Simulation summary

crystal & space group & functional & result \\
\hline
Ag1 Sc1 Se4 Sn1 & Imma, orthorhombic & r2SCAN+rVV10 & C$_V$ at 50 K 67.9 J/(mol K); C$_V$ at 100 K 124.6 J/(mol K); C$_V$ at 200 K 158.9 J/(mol K); C$_V$ at 298 K 167.3 J/(mol K); C$_V$ at 600 K 172.9 J/(mol K); C$_V$ at 1000 K 173.6 J/(mol K) \\
Dy3 O7 Ta1 & C222$_1$, orthorhombic & DFT (r2SCAN) & C$_V$ at 50 K 44 J/(mol K); C$_V$ at 100 K 101 J/(mol K); C$_V$ at 200 K 178 J/(mol K); C$_V$ at 298 K 217 J/(mol K); C$_V$ at 600 K 256 J/(mol K); C$_V$ at 1000 K 267 J/(mol K) \\
Ga1 Pt1 Y1 & Pnma, orthorhombic & DFT (r2SCAN) & C$_V$ at 50 K 30.6 J/(mol K); C$_V$ at 100 K 56.1 J/(mol K); C$_V$ at 200 K 69.3 J/(mol K); C$_V$ at 298 K 72.3 J/(mol K); C$_V$ at 600 K 74.1 J/(mol K); C$_V$ at 1000 K 74.7 J/(mol K) \\
Mg1 O32 Si16 & P2/m, monoclinic & DFT (r2SCAN) & C$_V$ at 50 K 127 J/(mol K); C$_V$ at 100 K 284 J/(mol K); C$_V$ at 200 K 554 J/(mol K); C$_V$ at 298 K 735 J/(mol K); C$_V$ at 600 K 1019 J/(mol K); C$_V$ at 1000 K 1137 J/(mol K) \\
Cu1 S2 Y1 & P2/m, monoclinic & DFT (r2SCAN) & C$_V$ at 50 K 25.6 J/(mol K); C$_V$ at 100 K 57.2 J/(mol K); C$_V$ at 200 K 84.0 J/(mol K); C$_V$ at 298 K 92.0 J/(mol K); C$_V$ at 600 K 97.6 J/(mol K); C$_V$ at 1000 K 99.2 J/(mol K) \\
Bi4 Sn1 Te7 & P$\bar{3}$m1, trigonal & r2SCAN+rVV10 & C$_V$ at 50 K 191 J/(mol K); C$_V$ at 100 K 264 J/(mol K); C$_V$ at 200 K 289 J/(mol K); C$_V$ at 298 K 295 J/(mol K); C$_V$ at 600 K 299 J/(mol K); C$_V$ at 1000 K 299 J/(mol K) \\
Cs2PaF7 & C2/c & DFT (r2SCAN) & C$_V$ at 50 K 78 J/(mol K); C$_V$ at 100 K 138 J/(mol K); C$_V$ at 200 K 200 J/(mol K); C$_V$ at 298 K 224 J/(mol K); C$_V$ at 600 K 242 J/(mol K); C$_V$ at 1000 K 247 J/(mol K) \\
In3 Rb1 S5 & P2/m, monoclinic & r2SCAN+rVV10 & C$_V$ at 50 K 74.7 J/(mol K); C$_V$ at 100 K 137.7 J/(mol K); C$_V$ at 200 K 191.7 J/(mol K); C$_V$ at 298 K 208.8 J/(mol K); C$_V$ at 600 K 220.5 J/(mol K); C$_V$ at 1000 K 223.2 J/(mol K) \\
Cu1 Mg3 S8 Sn2 & Imm2, orthorhombic & DFT (r2SCAN) & C$_V$ at 50 K 69 J/(mol K); C$_V$ at 100 K 176 J/(mol K); C$_V$ at 200 K 283 J/(mol K); C$_V$ at 298 K 316 J/(mol K); C$_V$ at 600 K 340 J/(mol K); C$_V$ at 1000 K 346 J/(mol K) \\
Ag2In2Se3S & C2 & r2SCAN+rVV10 & C$_V$ at 50 K 88.0 J/(mol K); C$_V$ at 100 K 142.4 J/(mol K); C$_V$ at 200 K 180.0 J/(mol K); C$_V$ at 298 K 190.4 J/(mol K); C$_V$ at 600 K 196.8 J/(mol K); C$_V$ at 1000 K 198.4 J/(mol K) \\
Al1 F6 Fr1 Ni1 & Imma, orthorhombic & r2SCAN+U & C$_V$ at 50 K 43.2 J/(mol K); C$_V$ at 100 K 90.0 J/(mol K); C$_V$ at 200 K 153.9 J/(mol K); C$_V$ at 298 K 183.6 J/(mol K); C$_V$ at 600 K 212.4 J/(mol K); C$_V$ at 1000 K 219.6 J/(mol K) \\
Fe$_2$AlB$_2$ MAB phase & - & DFT (r2SCAN) & C$_V$ at 100 K 27.0 J/(mol K); C$_V$ at 200 K 67.5 J/(mol K); C$_V$ at 298 K 89.5 J/(mol K); C$_V$ at 600 K 113.0 J/(mol K); C$_V$ at 1000 K 120.5 J/(mol K) \\
Ca7 Mg2 N6 & C2/m, monoclinic & DFT (r2SCAN) & C$_V$ at 50 K 44 J/(mol K); C$_V$ at 100 K 132 J/(mol K); C$_V$ at 200 K 258 J/(mol K); C$_V$ at 298 K 312 J/(mol K); C$_V$ at 600 K 357 J/(mol K); C$_V$ at 1000 K 368 J/(mol K) \\
Fe2 Ge3 Mn3 & P6$_3$/mcm, hexagonal & DFT (r2SCAN) & C$_V$ at 50 K 44.8 J/(mol K); C$_V$ at 100 K 116.8 J/(mol K); C$_V$ at 200 K 171.2 J/(mol K); C$_V$ at 298 K 185.6 J/(mol K); C$_V$ at 600 K 196.0 J/(mol K); C$_V$ at 1000 K 198.4 J/(mol K) \\
Ag1 Ba2 Sb1 & Fm$\bar{3}$m, cubic & r2SCAN+rVV10 & C$_V$ at 50 K 71.2 J/(mol K); C$_V$ at 100 K 90.8 J/(mol K); C$_V$ at 200 K 97.6 J/(mol K); C$_V$ at 298 K 98.8 J/(mol K); C$_V$ at 600 K 99.6 J/(mol K); C$_V$ at 1000 K 99.6 J/(mol K) \\
Ag3 S8 Te1 Y3 & R$\bar{3}$m, rhombohedral & DFT (r2SCAN) & C$_V$ at 50 K 138 J/(mol K); C$_V$ at 100 K 244 J/(mol K); C$_V$ at 200 K 328 J/(mol K); C$_V$ at 298 K 352 J/(mol K); C$_V$ at 600 K 369 J/(mol K); C$_V$ at 1000 K 372 J/(mol K) \\